r2SCAN+rVV10 gives Pd2SeBr2 (I41/amd, #141) an energy above the ground-state hull of 108 meV atom⁻¹, a cohesion energy of 3.19 eV atom⁻¹ and a ρ of 4.55 g/cc.
r2SCAN+U predicts that BaZnMnF6 (P312) has a computed direct band gap of 3.62 eV.
HSEsol gives BaLa2In2Se7 (Pbam) a computed energy band gap of 1.46 eV.
PBEsol+DMFT gives TaMoSi2C4 (P3m1) a long-time d-shell moment in the paramagnet (maximum over sites) of 0.191 μ_B, a highest instantaneous on-site magnetic moment of the d electrons of 1.747 μ_B and a quasiparticle mass enhancement of 1.109.
r2SCAN+rVV10 predicts that a BaO(100)/cubic ZrO2(110) junction has an interface separation energy of 1.42 J m-2, a minimum interfacial distance of 2.04 Å and an interface dipole (ID) of -2.04 eV.
r2SCAN with HSE06 band edges predicts that an O vacancy (VO) in AgCd2AlO4 (I-42m, #121) (in equilibrium with the host's decomposition products) (remark: further charges may be stable) has a formation energy at the VBM for charge state 0 of 2.35 eV.
r²SCAN gives NbAuZnAl (Pmmm, #47) a CIELAB lightness L* of 71, an a* value of -1, a CIELAB b* of 0.00 and a C* of 1.
r²SCAN predicts that Co5Rh2 (C2/c, #15) has a main component Vzz of the EFG tensor at Rh of 1.15 ×10²¹ V/m² and a Rh quadrupolar asymmetry parameter ηQ of 0.82.
r2SCAN+rVV10 gives La6Si2BiTe3 (C2/m, #12) a 5d orbital population per La atom (occupied states) of 2.0, a 4f orbital population per La atom (occupied states) of 0.1, a DOS-weighted average of E − EF over occupied La 4f states of -1.76 eV, a 3p orbital population per Si atom (occupied states) of 3.1, a DOS-weighted average of E − EF over occupied Si 3p states of -1.22 eV and a 6s orbital population per Bi atom (occupied states) of 1.5.
r2SCAN+rVV10 gives CsBiMgI6 (P312, #149) a minimum magnesium–iodine bond distance d_min of 2.93 Å, a minimum bismuth–iodine bond distance d_min of 3.08 Å and a minimum cesium–iodine bond distance d_min of 3.77 Å.
r2SCAN with HSE06 band edges gives a N dopant on an O site (NO) in BiTeO4 (C2, #5) (Wyckoff site 4c, atomic coordinates 0.1, 0.3, 0.36) a zero-phonon line for electron capture in charge state 0 of 2.44 eV, an E_rel (e⁻ capture at q = 0) of 1.35 eV, a mean phonon energy ħω for electron capture at q = 0 of 40 meV, a Huang–Rhys factor S (lower bound, electron capture, q = 0) of 33.4, a classical activation energy for non-radiative electron capture by a centre of charge 0 of 0.22 eV and a luminescence band maximum for radiative capture of an electron by the defect with charge 0 of 1.09 eV.
derived from AMSET without the carriers' screening of phonons (r2SCAN's bands fitted to HSE06's, with spin-orbit coupling), and from the phonons' Boltzmann equation (r2SCAN) predicts that MgSiAsP (Cc) (temperature: 300) has an n-type zT_max at 600 K with κ_lat extrapolated from 300 K of 0.0692.
r²SCAN gives V2MoAl (P42/mmc, #131) a ΔHf of -0.20 eV atom⁻¹.
MS1 predicts that BaCaHf2O6 (Fm-3m) has an effective mass of electrons of 0.49 m₀.
r2SCAN and HSE06 gives BaLaCuO2(BO3) (P4bm) a maximum longitudinal piezoelectric coefficient e33* of 1.33 C m⁻², a maximum longitudinal piezoelectric coefficient d33* of 8.9 pC/N, a largest piezoelectric shear constant d of 7.2 pC/N, an absolute value of the hydrostatic piezoelectric charge coefficient of 6.6 pC/N, an effective g33 along the optimum direction of 51.6 mV m/N and a maximum thickness-mode electromechanical coupling coefficient k_t² of 6.2 %.
r2SCAN+rVV10 predicts that Ba5Te4I (Immm, #71) has a density of states at the Fermi level of 0.29 per eV per atom.
r2SCAN+rVV10 gives AlTa2Se6 (C2/m, #12) an atomic volume of 23.2 Å³/atom.
r2SCAN+rVV10 gives C8H6CuN8 (C2/c, #15) an avg. Bader charge (Cu) of 1.24 e, an avg. Bader charge (C) of 0.80 e, an avg. Bader charge (N) of -1.28 e and an avg. Bader charge (H) of 0.44 e.
LC-ωPBE gives InB3SbAs3 (P1) an atomic volume of 17.2 Å³/atom.
r²SCAN predicts that ScNi2Si3 (I4/mmm, #139) has a logarithmic derivative of the magnetic moment with respect to volume of 1.16 and a B of 148 GPa.
HISS gives a (101)-oriented BaAl2Te4 surface (P4/nbm, #125) (10.5 Å slab) (remark: doubtful: the cells may differ in a second way, such as a distortion that only some of them made, so their differences needn't come from the stated change) a CBM depth below vacuum of 3.35 eV.
r2SCAN+rVV10 with HSE06 band edges predicts that the hexagonal GaN(11-20)/CdP2(100) heterojunction has a ΔEv (GaN relative to CdP2) of -1.03 eV and a ΔEc (GaN relative to CdP2) of 0.05 eV.
r2SCAN+rVV10 with HSE06 band edges predicts that the CaSe(100)/BiOF(001) heterojunction has a ΔEv (CaSe relative to BiOF) of 2.97 eV and a ΔEc (CaSe relative to BiOF) of 1.61 eV.
SOGGA predicts that S substituting for F in MgVF6 (R-3) (1 in 24) (remark: doubtful: the cells may differ in a second way, such as a distortion that only some of them made, so their differences needn't come from the stated change) has an electronic DOS in a window of about ±0.4 eV centered on the Fermi energy of 0.411 states/eV per atom.